compound, space group, method, result
La2Rh3Ge, R-3m, r2SCAN, convex hull distance ΔE_hull 16 meV per atom; energy of cohesion 5.55 eV atom⁻¹; DOS(EF) 0.47 per eV per atom; band-structure Sommerfeld coefficient γ_band 6.60 mJ/(mol K²); volumetric mass density 9.61 g/cc
Ca2NiPt2, Immm, r2SCAN, convex hull distance ΔE_hull 12 meV per atom; energy of cohesion 4.81 eV atom⁻¹; DOS(EF) 0.40 per eV per atom; band-structure Sommerfeld coefficient γ_band 4.75 mJ/(mol K²); volumetric mass density 8.82 g/cc; heat of formation with spin-orbit effects included -0.754 eV atom⁻¹
V3Mo2Fe, P4/mmm, r2SCAN, convex hull distance ΔE_hull 27 meV per atom; energy of cohesion 5.09 eV atom⁻¹; DOS(EF) 0.48 per eV per atom; band-structure Sommerfeld coefficient γ_band 6.84 mJ/(mol K²); volumetric mass density 8.02 g/cc
Mg2PdPt3Si4, P-4m2, r2SCAN, convex hull distance ΔE_hull 100 meV per atom; energy of cohesion 4.95 eV atom⁻¹; DOS(EF) 0.43 per eV per atom; band-structure Sommerfeld coefficient γ_band 10.2 mJ/(mol K²); volumetric mass density 8.74 g/cc; heat of formation with spin-orbit effects included -0.622 eV atom⁻¹
Ti4InC3, P63/mmc, r2SCAN, convex hull distance ΔE_hull 1 meV per atom; energy of cohesion 6.41 eV atom⁻¹; DOS(EF) 0.26 per eV per atom; band-structure Sommerfeld coefficient γ_band 4.96 mJ/(mol K²); volumetric mass density 5.65 g/cc
HfTiSb, Pnma, r2SCAN, convex hull distance ΔE_hull 0.0 meV per atom; energy of cohesion 5.12 eV atom⁻¹; DOS(EF) 0.55 per eV per atom; band-structure Sommerfeld coefficient γ_band 3.87 mJ/(mol K²); volumetric mass density 9.55 g/cc; heat of formation with spin-orbit effects included -0.589 eV atom⁻¹
YAuZn4, Cmcm, r2SCAN, convex hull distance ΔE_hull 92 meV per atom; energy of cohesion 2.60 eV atom⁻¹; DOS(EF) 0.49 per eV per atom; band-structure Sommerfeld coefficient γ_band 6.96 mJ/(mol K²); volumetric mass density 8.51 g/cc; heat of formation with spin-orbit effects included -0.371 eV atom⁻¹
Sr2MgIr4Ga3, P-4m2, r2SCAN, convex hull distance ΔE_hull 41 meV per atom; energy of cohesion 4.79 eV atom⁻¹; DOS(EF) 0.29 per eV per atom; band-structure Sommerfeld coefficient γ_band 6.9 mJ/(mol K²); volumetric mass density 10.16 g/cc; heat of formation with spin-orbit effects included -0.533 eV atom⁻¹
ScGaAl, P-6m2, r2SCAN, convex hull distance ΔE_hull 15 meV per atom; energy of cohesion 4.06 eV atom⁻¹; DOS(EF) 0.38 per eV per atom; band-structure Sommerfeld coefficient γ_band 2.64 mJ/(mol K²); volumetric mass density 4.42 g/cc
CuPt-ordered In2SbAs, R3m, r2SCAN+rVV10, convex hull distance ΔE_hull 27 meV per atom; energy of cohesion 3.04 eV atom⁻¹; DOS(EF) 0.011 per eV per atom; band-structure Sommerfeld coefficient γ_band 0.12 mJ/(mol K²); volumetric mass density 5.64 g/cc; heat of formation with spin-orbit effects included -0.255 eV atom⁻¹
NbCr2Si6, C222, r2SCAN, convex hull distance ΔE_hull 87 meV per atom; energy of cohesion 4.87 eV atom⁻¹; DOS(EF) 0.14 per eV per atom; band-structure Sommerfeld coefficient γ_band 2.97 mJ/(mol K²); volumetric mass density 5.30 g/cc
Nb2GaB, P63/mmc, r2SCAN, convex hull distance ΔE_hull 110 meV per atom; energy of cohesion 6.01 eV atom⁻¹; DOS(EF) 0.24 per eV per atom; band-structure Sommerfeld coefficient γ_band 2.24 mJ/(mol K²); volumetric mass density 7.31 g/cc
MgZn2Ga, P4/mmm, r2SCAN, convex hull distance ΔE_hull 82 meV per atom; energy of cohesion 1.92 eV atom⁻¹; DOS(EF) 0.29 per eV per atom; band-structure Sommerfeld coefficient γ_band 2.72 mJ/(mol K²); volumetric mass density 5.75 g/cc
Ca3Zn2In, Cmmm, r2SCAN, convex hull distance ΔE_hull 45 meV per atom; energy of cohesion 2.28 eV atom⁻¹; DOS(EF) 0.55 per eV per atom; band-structure Sommerfeld coefficient γ_band 7.74 mJ/(mol K²); volumetric mass density 3.93 g/cc
CrNi6Rh2, C2/m, r2SCAN, convex hull distance ΔE_hull 59 meV per atom; energy of cohesion 4.69 eV atom⁻¹; DOS(EF) 1.20 per eV per atom; band-structure Sommerfeld coefficient γ_band 25.38 mJ/(mol K²); volumetric mass density 9.68 g/cc
TaNbMo3, C2/m, r2SCAN, convex hull distance ΔE_hull 59 meV per atom; energy of cohesion 6.36 eV atom⁻¹; DOS(EF) 0.50 per eV per atom; band-structure Sommerfeld coefficient γ_band 5.85 mJ/(mol K²); volumetric mass density 11.35 g/cc; heat of formation with spin-orbit effects included -0.108 eV atom⁻¹
Ti6IrAs2, P-62m, r2SCAN, convex hull distance ΔE_hull 49 meV per atom; energy of cohesion 5.39 eV atom⁻¹; DOS(EF) 0.67 per eV per atom; band-structure Sommerfeld coefficient γ_band 14.13 mJ/(mol K²); volumetric mass density 7.17 g/cc; heat of formation with spin-orbit effects included -0.839 eV atom⁻¹
NbNi4Au, F-43m, r2SCAN, convex hull distance ΔE_hull 0.0 meV per atom; energy of cohesion 4.97 eV atom⁻¹; DOS(EF) 0.60 per eV per atom; band-structure Sommerfeld coefficient γ_band 8.46 mJ/(mol K²); volumetric mass density 11.68 g/cc; heat of formation with spin-orbit effects included -0.235 eV atom⁻¹
KY2Ti2O5S2, P4/mmm, r2SCAN, convex hull distance ΔE_hull 47 meV per atom; energy of cohesion 6.24 eV atom⁻¹; DOS(EF) 0.21 per eV per atom; band-structure Sommerfeld coefficient γ_band 5.9 mJ/(mol K²); volumetric mass density 3.72 g/cc
Ca3Au3Sn, C2/m, r2SCAN, convex hull distance ΔE_hull 76 meV per atom; energy of cohesion 3.59 eV atom⁻¹; DOS(EF) 0.47 per eV per atom; band-structure Sommerfeld coefficient γ_band 7.70 mJ/(mol K²); volumetric mass density 7.79 g/cc; heat of formation with spin-orbit effects included -0.771 eV atom⁻¹
Mo2As3, C2/m, r2SCAN, convex hull distance ΔE_hull 0.0 meV per atom; energy of cohesion 4.27 eV atom⁻¹; DOS(EF) 0.36 per eV per atom; band-structure Sommerfeld coefficient γ_band 4.20 mJ/(mol K²); volumetric mass density 7.93 g/cc
SrMgPt, Pnma, r2SCAN, convex hull distance ΔE_hull 0.0 meV per atom; energy of cohesion 3.86 eV atom⁻¹; DOS(EF) 0.31 per eV per atom; band-structure Sommerfeld coefficient γ_band 2.22 mJ/(mol K²); volumetric mass density 7.07 g/cc; heat of formation with spin-orbit effects included -0.758 eV atom⁻¹
Nb4P3, Cmcm, r2SCAN, convex hull distance ΔE_hull 22 meV per atom; energy of cohesion 6.14 eV atom⁻¹; DOS(EF) 0.44 per eV per atom; band-structure Sommerfeld coefficient γ_band 7.21 mJ/(mol K²); volumetric mass density 6.87 g/cc
AgSb2TeS3, R-3m, r2SCAN+rVV10, convex hull distance ΔE_hull 86 meV per atom; energy of cohesion 3.09 eV atom⁻¹; DOS(EF) 0.34 per eV per atom; band-structure Sommerfeld coefficient γ_band 5.60 mJ/(mol K²); volumetric mass density 5.32 g/cc; heat of formation with spin-orbit effects included -0.152 eV atom⁻¹
RbCaFe4As4, P4/mmm, r2SCAN, convex hull distance ΔE_hull 25 meV per atom; energy of cohesion 3.76 eV atom⁻¹; DOS(EF) 0.56 per eV per atom; band-structure Sommerfeld coefficient γ_band 13.2 mJ/(mol K²); volumetric mass density 5.23 g/cc
Nb2PtSn, P4/mmm, r2SCAN, convex hull distance ΔE_hull 72 meV per atom; energy of cohesion 5.87 eV atom⁻¹; DOS(EF) 0.67 per eV per atom; band-structure Sommerfeld coefficient γ_band 6.32 mJ/(mol K²); volumetric mass density 11.69 g/cc; heat of formation with spin-orbit effects included -0.407 eV atom⁻¹
YScAgAl, F-43m, r2SCAN, convex hull distance ΔE_hull 39 meV per atom; energy of cohesion 4.01 eV atom⁻¹; DOS(EF) 0.59 per eV per atom; band-structure Sommerfeld coefficient γ_band 5.52 mJ/(mol K²); volumetric mass density 5.06 g/cc
perovskite-type ErRh3B, -, r2SCAN, convex hull distance ΔE_hull 0.0 meV per atom; DOS(EF) 0.62 per eV per atom; band-structure Sommerfeld coefficient γ_band 7.25 mJ/(mol K²); volumetric mass density 11.29 g/cc; total moment (4f moments not included) 0.48 μB per formula unit
Y7Zn, P4/mmm, r2SCAN, convex hull distance ΔE_hull 41 meV per atom; energy of cohesion 3.85 eV atom⁻¹; DOS(EF) 0.94 per eV per atom; band-structure Sommerfeld coefficient γ_band 17.76 mJ/(mol K²); volumetric mass density 4.64 g/cc
Sc5CoZn4, P4/mmm, r2SCAN, convex hull distance ΔE_hull 3 meV per atom; energy of cohesion 3.47 eV atom⁻¹; DOS(EF) 0.64 per eV per atom; band-structure Sommerfeld coefficient γ_band 15.1 mJ/(mol K²); volumetric mass density 5.05 g/cc
NiRh6Ir2, P-1, r2SCAN, convex hull distance ΔE_hull 54 meV per atom; energy of cohesion 5.69 eV atom⁻¹; DOS(EF) 1.30 per eV per atom; band-structure Sommerfeld coefficient γ_band 27.63 mJ/(mol K²); volumetric mass density 14.4 g/cc; heat of formation with spin-orbit effects included 0.027 eV atom⁻¹
Cu2CrF6, Pnnm, r2SCAN+U, convex hull distance ΔE_hull 75 meV per atom; DOS(EF) 0.42 per eV per atom; band-structure Sommerfeld coefficient γ_band 8.91 mJ/(mol K²); volumetric mass density 4.28 g/cc